DFT results

According to r2SCAN, CoRh3Sb4S4 in R3, rhombohedral has a unit cell volume (hexagonal axes) of 651.5 Å³ and a number of formula units Z of 3.
According to WC, CdBe3SSe3 in R3m, rhombohedral has a unit cell volume (hexagonal axes) of 451.3 Å³ and a number of formula units Z of 3.
At the HSE06 level, LaTaO4 in Cmc21 shows a unit cell volume of 328.3 Å³ and a number of formula units Z of 4.
At the PET-OMAD-S (machine-learned potential) level, GeC3 in P-4m2 shows a unit cell volume (4 atoms) of 34.10 Å³ and a volume per atom of 8.524 Å³.
According to r2SCAN, Zr2AuAg in P4mm, tetragonal has a unit cell volume of 79.75 Å³ and a number of atoms in the cell of 4.
According to HSEsol, Na2TeBr6 in P-31m, trigonal has a unit cell volume of 301.2 Å³ and a number of atoms in the cell of 9.
According to HSE06+D3(BJ), Sn4S6TeSe in Pm, monoclinic has a unit cell volume (12 atoms) of 280.9 Å³ and a volume per atom of 23.41 Å³.
According to PBE, PtCu3Al in R3m, rhombohedral has a unit cell volume (hexagonal axes) of 202.6 Å³ and a number of atoms in the cell of 15.
At the r2SCAN+D3(BJ) level, Mg2GaPN4 in Pmn21, orthorhombic shows a unit cell volume (Z = 2) of 173.6 Å³ and a volume per atom of 10.85 Å³.
According to r2SCAN, BeHg3S4 in Amm2 has a unit cell volume of 364.4 Å³ and a number of formula units Z of 2.
At the r2SCAN level, Ti2MoPd in Fm-3m, cubic shows a unit cell volume (Z = 4) of 246.0 Å³.
According to r2SCAN, Zn4Si2O7(OH)2·H2O in Imm2 has a unit cell volume of 460.0 Å³ and a number of formula units Z of 2.
At the PBEsol level, TiS in P63/mmc shows a unit cell volume (4 atoms) of 57.11 Å³.
According to r2SCAN+D4, Ag3Cu in P-6m2 has a unit cell volume (Z = 1) of 62.94 Å³.
According to r2SCAN, Mg2RhSn in P63/mmc, hexagonal has a unit cell volume of 153.4 Å³ and a number of formula units Z of 2.
At the r2SCAN level, CuW3TeI5 in P-1, triclinic shows a unit cell volume of 651.4 Å³ and a number of formula units Z of 2.
According to r2SCAN, LiCdPTe4 in I-4, tetragonal has a unit cell volume of 479.2 Å³ and a number of formula units Z of 2.
According to r2SCAN+rVV10, Cs2LiScI6 in Fm-3m has a unit cell volume of 1579 Å³ and a number of atoms in the cell of 40.
At the PET-OMAD-S (machine-learned potential) level, RhNi4Al5 in P4/mmm, tetragonal shows a unit cell volume (10 atoms) of 120.3 Å³ and a volume per atom of 12.03 Å³.
At the EAM (force field) level, Ag5Cu3 in I4mm, tetragonal shows a unit cell volume of 247.3 Å³, a number of atoms in the cell of 16 and a volume per atom of 15.46 Å³.
At the r2SCAN level, VCrFe4Pt18 in I4/mmm (remark: not the ground state) shows a unit cell volume of 707.0 Å³, a number of atoms in the cell of 48 and a volume per atom of 14.73 Å³.
According to rVV10, Mo2NbVSe8 in Pmm2 has a unit cell volume of 258.6 Å³, a number of atoms in the cell of 12 and a volume per atom of 21.55 Å³.
According to r2SCAN+rVV10, Cu2Al2Te3S in C2, monoclinic has a unit cell volume of 392.6 Å³ and a number of formula units Z of 2.
At the PBEsol level, NiAs-type VP in P63/mmc shows a unit cell volume of 51.53 Å³ and a number of atoms in the cell of 4.
According to r2SCAN+rVV10, Cs3Mg2Cl7 in I4/mmm, tetragonal has a unit cell volume (24 atoms) of 684.7 Å³.
At the LDA level, VAu3 in P4/mmm shows a unit cell volume of 62.52 Å³ and a number of atoms in the cell of 4.
According to r2SCAN, Na4Mn3As2Se2 in Cmm2, orthorhombic has a unit cell volume (22 atoms) of 484.7 Å³.
According to LDA, NaSbTe2 in C2/m, monoclinic has a unit cell volume of 237.2 Å³, a number of atoms in the cell of 8 and a volume per atom of 29.64 Å³.
According to SevenNet-l3i5 (machine-learned potential), InGaO3 in I4/mcm has a unit cell volume of 223.6 Å³ and a number of atoms in the cell of 20.
According to r2SCAN+rVV10, MgScInS4 in P2/c, monoclinic has a unit cell volume of 612.9 Å³ and a number of formula units Z of 4.
At the r2SCAN+rVV10 level, Cs2SrH4 in I4/mmm, tetragonal shows a unit cell volume of 357.1 Å³ and a number of atoms in the cell of 14.
At the r2SCAN level, bilayer nickelate La3Ni2O6 shows a unit cell volume of 302.0 Å³ and a number of atoms in the cell of 22.